Calculated properties

Crystal	Space group	Functional	Result
NbTe3	No. 63	r2SCAN+rVV10	interband ε_2 at 0.5 eV 33; interband ε_2 at 0.75 eV 21; interband ε_2 at 1 eV 12; interband ε_2 at 1.25 eV 9.2; interband ε_2 at 1.5 eV 8.9; interband ε_2 at 2 eV 11
Sc2ZrAgO	P4/mmm	r2SCAN	interband ε_2 at 0.5 eV 16; interband ε_2 at 0.75 eV 24; interband ε_2 at 1 eV 30; interband ε_2 at 1.25 eV 24; interband ε_2 at 1.5 eV 21; interband ε_2 at 2 eV 17
BaAg2Bi2O6	No. 12	r2SCAN	interband ε_2 at 3 eV 0.91; interband ε_2 at 5 eV 5.1
TaMoPt2	No. 139	r2SCAN	interband ε_2 at 3 eV 19; interband ε_2 at 5 eV 14
Co4AlSe8	F-43m	r2SCAN	interband ε_2 at 3 eV 8.2; interband ε_2 at 5 eV 7.0
Y2ZnSnGe	No. 59	r2SCAN	interband ε_2 at 3 eV 11; interband ε_2 at 5 eV 10
YMg2Au4In	No. 166	r2SCAN	interband ε_2 at 3 eV 7.7; interband ε_2 at 5 eV 4.7
YRu6P4	No. 187	r2SCAN	interband ε_2 at 0.5 eV 38; interband ε_2 at 0.75 eV 46; interband ε_2 at 1 eV 27; interband ε_2 at 1.25 eV 30; interband ε_2 at 1.5 eV 27; interband ε_2 at 2 eV 21
LaMg10Zn2	Fmmm	r2SCAN	interband ε_2 at 3 eV 8.5; interband ε_2 at 5 eV 1.8
La6RuIr2Au	No. 146	r2SCAN	interband ε_2 at 3 eV 14; interband ε_2 at 5 eV 6.8
MoGa5	No. 167	r2SCAN	interband ε_2 at 3 eV 30; interband ε_2 at 5 eV 14
Sr2Pt3InGa4	No. 115	r2SCAN	interband ε_2 at 3 eV 6.8; interband ε_2 at 5 eV 5.9
Ta2Nb3Ru3	R3m	r2SCAN	interband ε_2 at 0.5 eV 58; interband ε_2 at 0.75 eV 41; interband ε_2 at 1 eV 42; interband ε_2 at 1.25 eV 42; interband ε_2 at 1.5 eV 45; interband ε_2 at 2 eV 41
Mg5InAl	No. 15	r2SCAN	interband ε_2 at 3 eV 5.2; interband ε_2 at 5 eV 0.94
Sc2TaPd9	P4/mmm	r2SCAN	interband ε_2 at 3 eV 23; interband ε_2 at 5 eV 7.2
SrScPd	No. 129	r2SCAN	interband ε_2 at 0.5 eV 40; interband ε_2 at 0.75 eV 24; interband ε_2 at 1 eV 19; interband ε_2 at 1.25 eV 22; interband ε_2 at 1.5 eV 25; interband ε_2 at 2 eV 12
TaNiIrGa	I-4m2	r2SCAN	interband ε_2 at 3 eV 18; interband ε_2 at 5 eV 13
LaMnCoC2	I-4m2	r2SCAN	interband ε_2 at 0.5 eV 62; interband ε_2 at 0.75 eV 43; interband ε_2 at 1 eV 24; interband ε_2 at 1.25 eV 30; interband ε_2 at 1.5 eV 20; interband ε_2 at 2 eV 17
Sc3NiPt2Sn3	No. 189	r2SCAN	interband ε_2 at 0.5 eV 4.5; interband ε_2 at 0.75 eV 21; interband ε_2 at 1 eV 29; interband ε_2 at 1.25 eV 27; interband ε_2 at 1.5 eV 27; interband ε_2 at 2 eV 21
Au2PdSn	No. 216	r2SCAN	interband ε_2 at 0.5 eV 74; interband ε_2 at 0.75 eV 31; interband ε_2 at 1 eV 20; interband ε_2 at 1.25 eV 15; interband ε_2 at 1.5 eV 7.2; interband ε_2 at 2 eV 14
Sr2Ir3AuGa4	P-4m2	r2SCAN	interband ε_2 at 0.5 eV 68; interband ε_2 at 0.75 eV 65; interband ε_2 at 1 eV 44; interband ε_2 at 1.25 eV 27; interband ε_2 at 1.5 eV 23; interband ε_2 at 2 eV 17
Sr3Si5	No. 189	r2SCAN	interband ε_2 at 0.5 eV 7.3; interband ε_2 at 0.75 eV 14; interband ε_2 at 1 eV 13; interband ε_2 at 1.25 eV 10; interband ε_2 at 1.5 eV 7.6; interband ε_2 at 2 eV 13
Ca2Rh5InSi2	No. 127	r2SCAN	interband ε_2 at 3 eV 9.4; interband ε_2 at 5 eV 6.9
Rb2Mo3As3	No. 187	r2SCAN+rVV10	interband ε_2 at 3 eV 8.6; interband ε_2 at 5 eV 9.2